* TaTcSi (P-62m): r2SCAN energy above hull 0.0 meV/atom, cohesive energy 6.95 eV/atom, states at Fermi level 0.68 per eV per atom, unenhanced Sommerfeld coefficient 4.80 mJ/(mol K²), density 11.62 g/cm³, formation energy with spin-orbit coupling -0.655 eV/atom
* FePd2Pt6 (P42/mnm): r2SCAN energy above hull 4 meV/atom, cohesive energy 5.38 eV/atom, states at Fermi level 0.84 per eV per atom, unenhanced Sommerfeld coefficient 17.91 mJ/(mol K²), density 17.83 g/cm³, formation energy with spin-orbit coupling -0.157 eV/atom